{"formula": "tetragonal Hf₂TiCrN₄", "sg": "I-4m2", "case": "(100)-oriented surface, 10.9 Å slab", "xc": "r²SCAN", "remark": "doubtful", "net magnetization [μ_B/atom]": 0.35}
{"formula": "tetragonal Ti₂Zr₂O", "sg": "P4/mmm", "xc": "OFR2", "DOS within ~0.2 eV of E_F [states/eV per atom]": 1.049}
{"formula": "WC-type MoP", "case": "at 600 kelvin", "xc": "r²SCAN", "50% quantile of the κ_L-weighted phonon frequency distribution [1/cm]": 121, "90% quantile of the κ_L-weighted phonon frequency distribution [1/cm]": 228}
{"formula": "NaTbSi2O6", "sg": "P-1", "xc": "r²SCAN", "bulk modulus B [GPa]": 77}
{"formula": "monoclinic V₃FeRu", "sg": "C2/m", "xc": "r²SCAN", "net magnetization [T]": 0.32, "spin polarization ratio at the Fermi level [%]": 26}
{"formula": "KSr7Al4Nb4O24", "sg": "P-43m", "case": "neutral O vacancy, O-rich", "xc": "r²SCAN", "energy of formation [eV]": 0.53}
{"formula": "YMg2Ag4Zn", "sg": "R-3m", "xc": "r²SCAN", "unscreened plasma frequency [eV]": 5.93, "RMS Fermi velocity [×10⁵ m/s]": 7.80, "resistivity–mean free path product (ρλ) [×10⁻¹⁶ Ω m²]": 11.4, "lowest Drude plasma frequency [eV]": 5.87, "Drude plasma energy (maximum over directions) [eV]": 5.96, "figure of merit ρλ along the optimal transport axis [×10⁻¹⁶ Ω m²]": 11.3}
{"formula": "monoclinic Zn₂Ge₂As₃P", "sg": "C2", "case": "Ce-on-Zn substitution", "xc": "r2SCAN with HSE06 band edges", "no. of unpaired electrons for defect charge +1": 1}